With r²SCAN, we obtain for PtCu2Se4 [No. 74] an absorption cross section per particle volume (C_abs/V) for a small sphere immersed in water, 400 to 700 nm of 20 μm²/μm³ and an absorption cross section per particle volume (C_abs/V) for a small sphere immersed in water, 700 to 1350 nm of 6.5 μm²/μm³.
Calculations on NiMn3N antiperovskite with r²SCAN yield an absorption cross section per particle volume (C_abs/V) for a small sphere immersed in water, 400 to 700 nm of 15 μm²/μm³ and an absorption cross section per particle volume (C_abs/V) for a small sphere immersed in water, 700 to 1350 nm of 5.4 μm²/μm³.
With r²SCAN, we obtain for Al4InAu3Sr2 [No. 115] an absorption cross section per particle volume (C_abs/V) for a small sphere immersed in water, 400 to 700 nm of 22 μm²/μm³ and an absorption cross section per particle volume (C_abs/V) for a small sphere immersed in water, 700 to 1350 nm of 6.0 μm²/μm³.
Calculations on Bi2ZrSr [No. 166] with r2SCAN+rVV10 yield an absorption cross section per particle volume (C_abs/V) for a small sphere immersed in water, 400 to 700 nm of 14 μm²/μm³ and an absorption cross section per particle volume (C_abs/V) for a small sphere immersed in water, 700 to 1350 nm of 6.7 μm²/μm³.
Calculations on Mg3Ca2 [No. 123] with r²SCAN yield an absorption cross section per particle volume (C_abs/V) for a small sphere immersed in water, 400 to 700 nm of 30 μm²/μm³ and an absorption cross section per particle volume (C_abs/V) for a small sphere immersed in water, 700 to 1350 nm of 4.1 μm²/μm³.
Calculations on Cu12Pd3Ni [No. 123] with r²SCAN yield an absorption cross section per particle volume (C_abs/V) for a small sphere immersed in water, 400 to 700 nm of 20 μm²/μm³ and an absorption cross section per particle volume (C_abs/V) for a small sphere immersed in water, 700 to 1350 nm of 4.7 μm²/μm³.
With r²SCAN, we obtain for GaCuLa [No. 187] an absorption cross section per particle volume (C_abs/V) for a small sphere immersed in water, 400 to 700 nm of 21 μm²/μm³ and an absorption cross section per particle volume (C_abs/V) for a small sphere immersed in water, 700 to 1350 nm of 5.5 μm²/μm³.
Calculations on AgCuPt2 [No. 160] with r²SCAN yield an absorption cross section per particle volume (C_abs/V) for a small sphere immersed in water, 400 to 700 nm of 19 μm²/μm³ and an absorption cross section per particle volume (C_abs/V) for a small sphere immersed in water, 700 to 1350 nm of 3.8 μm²/μm³.
With r²SCAN, we obtain for ZnPtPdLa2 [No. 11] an absorption cross section per particle volume (C_abs/V) for a small sphere immersed in water, 400 to 700 nm of 19 μm²/μm³ and an absorption cross section per particle volume (C_abs/V) for a small sphere immersed in water, 700 to 1350 nm of 6.2 μm²/μm³.
Calculations on Pd3Sn2P [Cmc21] with r²SCAN yield an absorption cross section per particle volume (C_abs/V) for a small sphere immersed in water, 400 to 700 nm of 14 μm²/μm³ and an absorption cross section per particle volume (C_abs/V) for a small sphere immersed in water, 700 to 1350 nm of 4.5 μm²/μm³.
Calculations on Ga2Mn2YC [No. 123] with r²SCAN yield an absorption cross section per particle volume (C_abs/V) for a small sphere immersed in water, 400 to 700 nm of 15 μm²/μm³ and an absorption cross section per particle volume (C_abs/V) for a small sphere immersed in water, 700 to 1350 nm of 4.7 μm²/μm³.
With r²SCAN, we obtain for NiMnSrP2 [No. 119] an absorption cross section per particle volume (C_abs/V) for a small sphere immersed in water, 400 to 700 nm of 20 μm²/μm³ and an absorption cross section per particle volume (C_abs/V) for a small sphere immersed in water, 700 to 1350 nm of 11 μm²/μm³.